crystal; symmetry; method; quasi-particle pole strength at the valence band top; Z factor at the conduction band edge
Sr2Cu2ZnO2S2; I4/mmm; GW (G0W0@r²SCAN); 0.73; 0.81
PtGeSe; Pca21, No. 29; GW (G0W0@r²SCAN); 0.78; 0.78